Simulation summary

compound	space group	theory	calculated E<sub>g</sub> (direct) [eV]	calculated band gap including spin-orbit coupling [eV]
tetragonal Mg<sub>3</sub>Tl<sub>4</sub>Cl<sub>10</sub>	I4/mmm, no. 139	r2SCAN+rVV10	4.50	4.17